DFT results

Formula, Symmetry, Method, Remark, Result
tetragonal TiNiAl2, I4/mmm, MEAM (force field), doubtful: it relaxed to a cell whose proportions differ from the given one's by over 8%, cell volume (Z = 2) 120.1 Å³
Ge2Bi2Te5, R3m, rev-vdW-DF2, -, cell volume V (hexagonal axes) 859.4 Å³; number of atoms in the cell 27
monoclinic CrCuTe4, P2/m, HSEsol, -, cell volume V 154.0 Å³; number of formula units Z 1
hexagonal Ce2Co12P7, P-6, r²SCAN, -, cell volume (21 atoms) 253.7 Å³
M'-YTaO4, P2/c, r²SCAN, -, volume of the conventional unit cell 147.5 Å³; number of formula units Z 2
monoclinic Ti3S4Se2, Cm, rVV10, -, cell volume V 371.0 Å³; number of atoms in the cell 18
cubic SrSi2, P4332, PET-MAD-S 1.6 (machine-learned potential), -, unit cell volume (12 atoms) 279.0 Å³; volume per atom 23.25 Å³
tetragonal Ti3Mo, P4/nmm, DFT-LDA, -, unit-cell volume 124.5 Å³; number of atoms in the cell 8
orthorhombic Hf4Ag3PdCu4, Fmm2, PET-MAD-S 1.6 (machine-learned potential), -, cell volume 793.5 Å³; number of formula units Z 4; volume per atom 16.53 Å³
Ta3Mo3N4, P4mm, PET-OMat-S (machine-learned potential), -, unit cell volume (Z = 1) 117.6 Å³
tetragonal Sc6In2CN, P4/mmm, r2SCAN+rVV10, -, unit cell volume (Z = 1) 181.7 Å³
tetragonal Pb2ZnH6, I4/mmm, rev-vdW-DF2, -, unit cell volume (Z = 2) 216.7 Å³; volume per atom 12.04 Å³